Simulation summary

hybrid DFT (HSE06) gives Vac_Zr⁰ (site 2 of 2) in ordered Hf0.6Zr0.4N [Cm, No. 8] (30-atom cell, from the pure elements) (remark: doubtful: it includes the strain energy of another functional's geometry) a formation enthalpy of 3.1 eV.

DFT (r2SCAN) predicts that Y2MgRh2 [C2/c, No. 15] has a plasma frequency of 2.84 eV, a root mean square (RMS) electron velocity on the Fermi surface of 3.60 ×10⁵ m/s, a resistivity–mean free path product (ρλ) of 23.3 ×10⁻¹⁶ Ω m², a minimum plasma frequency of 2.69 eV, a maximum Drude plasma frequency of 3.01 eV and a product of resistivity and electron mean free path along the most favourable axis of 20.6 ×10⁻¹⁶ Ω m².

r2SCAN+rVV10 predicts that ZrTeSe [P63mc] has a bulk modulus B_0 of 29 GPa.

r2SCAN+rVV10 predicts that Cs2Zn3S4 [Ibam, No. 72] (at 300 K) has an intragranular κ_lat along the a axis (grain size 100 nm) of 1.6 W/(m K), a lattice thermal conductivity κ_L of an individual 100 nm crystallite along the b axis of 1.5 W/(m K) and a κ_L along c in a single 100 nm grain of 0.97 W/(m K).

DFT (r2SCAN) gives Nd2Fe15Al2 [R-3m, No. 166] a Nd site magnetic moment without 4f moments of -0.35 Bohr magnetons and an Al site magnetic moment without 4f moments of -0.15 Bohr magnetons.

DFT (r2SCAN) predicts that Pt3B2 [R-3c] (remark: metallic, and in good metals electrons carry most of the heat) has an electronic thermal conductivity κ_e at 300 K estimated using the Wiedemann-Franz law of 75 W/(m K), a K/G of 3.09, a v_l of 4.73 km/s, a shear sound velocity of 2.25 km/s, a Debye velocity of 2.53 km/s, a Debye temperature θ_D of 326 K and a theoretical minimum κ_L of 0.96 W/(m K).

r2SCAN with spin–orbit coupling predicts that InAsSe [Pnma, No. 62] (remark: The undoped crystal's own electrons and holes change the coefficient by 10 μV/K or more up to 10¹⁸ per cm³ at 900 K, and the second set's often at heavier doping and lower temperature too. Those values hang on the gap, and on giving electrons and holes the same relaxation time. r2SCAN usually makes a gap too narrow. HSE06 gives these bands a gap of 1.22 eV) has a thermoelectric power of the undoped crystal parallel to the b axis at 600 K of -603 μV K⁻¹, a thermoelectric power of the undoped crystal parallel to the b axis at 900 K of -421 μV K⁻¹ and a Seebeck coefficient along c at zero doping and T = 900 K of -224 μV K⁻¹.

DFT (r2SCAN) gives CrRuP [Pnma, No. 62] an effective mass of electrons of 1.50 m₀.